Calculated properties

According to r²SCAN+U, Fe3NiSr4O12 (#229) has a net spin moment of 0.61 μB per atom. According to r2SCAN meta-GGA, W4V2O17 (#12) has a bulk elastic modulus of 42 GPa. At the r2SCAN meta-GGA level, Ag8TeCl6 (#148) shows a number of 4d electrons per silver atom in filled states of 9.9, a band center ε_4d − E_VBM of occupied Ag states of -2.99 eV, a number of 5s electrons per tellurium atom in filled states of 1.8, a band center ε_5s − E_VBM of occupied Te states of -11.20 eV, a number of 5p electrons per tellurium atom in filled states of 4.8 and a band center ε_5p − E_VBM of occupied Te states of -2.59 eV. At the PET-OMat-S (machine-learned potential) level, Al3Pd4La (#166) shows a lowest ω_opt(Γ) (< 0 if imaginary) of 73.23 cm^-1. According to HSE06 hybrid DFT, Zn6CuMn (#123) (-1% isotropic strain within the (001) plane) (remark: doubtful) has an E_strain of 0.856 meV/atom. According to r2SCAN meta-GGA, V2AuS4 (#44) has a bulk elastic modulus of 59 GPa. At the r2SCAN meta-GGA level, Pd2La2AsPO2 (#99) (temp. 600 K) shows a frequency at which the normalised accumulated lattice thermal conductivity reaches 50% of 58 cm^-1 and a frequency at which the normalised accumulated lattice thermal conductivity reaches 90% of 345 cm^-1. At the rVV10 level, C2BiO3 (C2/m) (-0.8% biaxial strain in the (100) plane) shows a V/N of 14.0 Å3/atom. At the r2SCAN meta-GGA level, YMgNi2 (Amm2) shows a real part of the dielectric function at 633 nm of -4.6 and an absorptive part ε2 of the complex permittivity for 633 nm light of 19. At the r²SCAN+D3(BJ) level, a two-dimensional crystal of Ti2ZrSe6 (#12) (N = 2 layers) shows a work function of 5.50 eV. At the r²SCAN+rVV10 level, BiSn2SrBa (#44) shows a resistivity–mean free path product along the worst axis of 42.4 ×10⁻¹⁶ Ω m². At the r2SCAN meta-GGA level, MgPb2Sn3Te6 (C2/m) shows an electron effective mass of 0.21 m_0. At the OFR2 level, Mn8Sn (I4/mmm) (-1% uniaxial strain along [001]) shows an electronic density of states near the Fermi level (within about 0.2 eV) of 1.089 states/eV per atom. At the r2SCAN meta-GGA level, K2NiF4-type C2S shows a number of 3p electrons per silicon atom in filled states of 0.9, a band center ε_3p − E_VBM of occupied Si states of -5.60 eV, a number of 2p electrons per oxygen atom in filled states of 5.3 and a band center ε_2p − E_VBM of occupied O states of -2.52 eV. According to r²SCAN+rVV10, Ba2GaPuS5 (Cmc21) has a maximum spin moment within an atomic sphere of 4.65 μB and a relative energy of the lowest-lying non-altermagnetic spin structure (lowest altermagnet taken as zero) of -0.6 meV per magnetic atom. At the r²SCAN with HSE06 band edges level, Cr3Hf/amorphous HfO2 (remark: a learned potential made the glass; doubtful) shows a Schottky barrier height for holes of 4.15 eV. At the r²SCAN shifted to the HSE06 gap level, RhRaNaF6 (#149) shows a direct absorption onset at α = 1 μm⁻¹ of 4.69 eV, a computed absorption onset energy minus bandgap of 0.03 eV, a direct absorption onset at α = 10 μm⁻¹ of 7.76 eV, an α_direct at λ = 589 nm of 0.00 per μm and an ideal solar conversion efficiency of a 0.5 micron thick PV cell without phonon-assisted absorption of 0.0 %. At the HSE06 hybrid DFT level, Co2SbAsS2 (P21) shows a lowest ω_opt(Γ) (< 0 if imaginary) of 132.6 cm^-1. At the HSE06 hybrid DFT level, NaMgAuTe2 (P2/c) shows a computed VBM–CBM gap of 1.83 eV. According to r2SCAN meta-GGA, L12 Ag3Mg (#221) has a first moment of the normalized magnesium partial phonon density of states of 206 cm^-1 and a first moment of the normalized silver partial phonon density of states of 100 cm^-1. At the r²SCAN+rVV10 level, Y0.37Hf0.33Zr0.3O1.815 glass (remark: a learned potential made the glass) shows a harmonic cV at 100 K of 0.152 J/g·K, a harmonic cV at 150 K of 0.232 J/g·K, a harmonic cV at 200 K of 0.293 J/g·K, a harmonic cV at 250 K of 0.337 J/g·K, a harmonic cV at 300 K of 0.368 J/g·K and a harmonic cV at 400 K of 0.407 J/g·K. According to HSE06@PBE, a sheet of SnGeS3 (+3% biaxial strain in its plane) has a computed minimum direct band gap of 2.778 eV. At the r2SCAN meta-GGA level, a (001)-oriented Pt2YGe2 surface (#129) (outermost layer Y, subsurface Pt) shows a work function of 2.99 eV. According to r²SCAN+rVV10, SiMgOxNy glass (Si:Mg = 91:9, O:N = 40:60) (remark: a learned potential made the glass) has a mass per unit volume of 2.835 g/cc, a Young's modulus of 177.769 GPa, a cation coordination number (mean) of 4.078, an average bond length d_avg of 1.747 angstrom and a formation energy of -1.726 eV atom⁻¹. According to r2SCAN meta-GGA, In4Zn2Sc3 (#12) has a G-modulus of 47.8 GPa, a Young's modulus of 119 GPa, a ν of 0.24, a crystal density of 6.45 g/cc, a bulk modulus −V(∂P/∂V) of 75.1 GPa and an elastic anisotropy index Aᵁ of 0.11. At the HSE06 hybrid DFT level, the (110) surface of Ba2SrSeO6 (Fm-3m) (5.9 Å film) shows an avg. NN distance rNN of 2.020 angstrom, a z_max − z_min of the slab's atomic positions of 4.783 angstrom and a smallest interatomic separation of 1.718 angstrom. According to r2SCAN meta-GGA, ullmannite-type IrSbSe (P213) has a specific isochoric heat capacity cv at T = 298 K of 0.179 J/g·K. At the r²SCAN+rVV10 level, ReCs6As4 (#186) shows a bulk elastic modulus of 16 GPa. According to r2SCAN meta-GGA, a random alloy of Y0.5Ca0.5Ge (Cmcm) has a V/N of 23.5 Å3/atom. At the r²SCAN+rVV10 level, Y4C5 (010) [Pbam] deposited on WS2 (0001) [P63/mmc] (remark: this method failed a lab check: work of separation) shows a work of interfacial separation of 0.82 J/m². According to DFT-LDA, Au7V5 (#12) has an electronic density of states near the Fermi level (within about 0.4 eV) of 1.263 states/eV per atom, a spin polarization near EF of 11.66 % and a maximum local spin moment of 1.147 μB. At the r2SCAN meta-GGA level, InCuBa (#62) shows an interband contribution to ε2 at 3 eV of 11 and an interband contribution to ε2 at 5 eV of 4.3.